r2SCAN predicts that CaS<sub>3</sub>O<sub>10</sub> in P2<sub>1</sub>/c has an isochoric heat capacity (50 K) of 50 J/(mol K), an isochoric heat capacity (100 K) of 105 J/(mol K), an isochoric heat capacity (200 K) of 176 J/(mol K), an isochoric heat capacity (298 K) of 223 J/(mol K), an isochoric heat capacity (600 K) of 294 J/(mol K) and an isochoric heat capacity (1000 K) of 325 J/(mol K). Experimentally, Al2Si2O5(OH)4 (Cc) has a heat capacity of 239.79 J/(mol K) (dickite, 298.15 K). r2SCAN+rVV10 predicts that Al<sub>2</sub>Si<sub>2</sub>O<sub>5</sub>(OH)<sub>4</sub> in Cc has an isochoric heat capacity (50 K) of 19 J/(mol K), an isochoric heat capacity (100 K) of 70 J/(mol K), an isochoric heat capacity (200 K) of 168 J/(mol K), an isochoric heat capacity (298 K) of 238 J/(mol K), an isochoric heat capacity (600 K) of 333 J/(mol K) and an isochoric heat capacity (1000 K) of 372 J/(mol K).